| Formula | Space group | Functional | Remark | Result |
|---|---|---|---|---|
| KLiPuCl6 | P-31c | r2SCAN+U | - | magnetic moment per formula unit 4.00 μB |
| TiRh<sub>2</sub>Au | P4/mmm, no. 123 | DFT (r2SCAN) | - | net magnetic moment 0.46 μB per formula unit |
| chalcopyrite AgInSe2 | I-42d | DFT (r2SCAN) | - | net moment per formula unit 0.00 μB |
| Ta<sub>5</sub>Ge | P2<sub>1</sub>, no. 4 | DFT (r2SCAN) | - | net magnetic moment 0.00 μB per formula unit |
| TmAgP2Se6 | P-31c | r2SCAN+rVV10 | 4f moments left out | magnetic moment 0.00 μB per formula unit |
| LiLa<sub>2</sub>FeO<sub>6</sub> | R-3, no. 148 | hybrid DFT (HSE06) | not the ground state | magnetic moment 3.0 μB/formula unit |
| Pb5Bi2O4F8 | Imm2 | r2SCAN+rVV10 | - | magnetic moment per formula unit 0.00 μB |
| vacancy-ordered double perovskite cesium hexachlorotungstate(IV) | - | r2SCAN+rVV10 | the magnetic order is undecided | total magnetic moment 0.00 μB per formula unit |